Simulation summary

Task: estimate the the learned potential PET-OMATPES, at its own relaxed structure and not DFT's result for Mg3Ni in P63/mmc.
Answer: volume V after geometry optimisation with a machine-learned force field 18.01 Å³ per atom, formation energy ΔE_f with structures relaxed and evaluated by a machine-learned interatomic potential -0.022 eV atom⁻¹ and ΔE_MLIP vs. competing phases (all phases MLIP-relaxed) 67 meV atom⁻¹